With DFT-r2SCAN, we obtain for tetragonal Sn3AlPd4Sr2 (P-4m2) a position of the reflectivity dip of 690 nm and a R at the reflectance dip of 66 %.
Calculations on Ba2MgZn4In3 (P-4m2) with DFT-r2SCAN yield a position of the reflectivity dip of 480 nm and a R at the reflectance dip of 53 %.
With r²SCAN+rVV10, we obtain for hexagonal Nb3Te4 (P63/m) a position of the reflectivity dip of 420 nm and a R at the reflectance dip of 37 %.
Calculations on tetragonal Ca2Pt4Ge3Bi (P-4m2) with DFT-r2SCAN yield a position of the reflectivity dip of 420 nm and a R at the reflectance dip of 30 %.
With DFT-r2SCAN, we obtain for hexagonal Al3RhY2 (P63/mmc) a position of the reflectivity dip of 460 nm and a R at the reflectance dip of 43 %.
With DFT-r2SCAN, we obtain for tetragonal Sn4Cu3MgSr2 (P-4m2) a position of the reflectivity dip of 550 nm and a R at the reflectance dip of 36 %.
Calculations on tetragonal BiSn8 (I4/mmm) with DFT-r2SCAN yield a position of the reflectivity dip of 520 nm and a R at the reflectance dip of 82 %.
Calculations on cubic Rh3UB (Pm-3m) with DFT-r2SCAN yield a position of the reflectivity dip of 530 nm and a R at the reflectance dip of 47 %.
Calculations on Nb2Rh9Zn (P4/mmm) with DFT-r2SCAN yield a position of the reflectivity dip of 510 nm and a R at the reflectance dip of 63 %.
Calculations on hexagonal Al3AuSr3Ge2 (P-62m) with DFT-r2SCAN yield a position of the reflectivity dip of 460 nm and a R at the reflectance dip of 52 %.
Calculations on MgAg2Sn (P4/mmm) with DFT-r2SCAN yield a position of the reflectivity dip of 700 nm and a R at the reflectance dip of 61 %.
Calculations on cubic PdRuHf2 (Fm-3m) with DFT-r2SCAN yield a position of the reflectivity dip of 550 nm and a R at the reflectance dip of 36 %.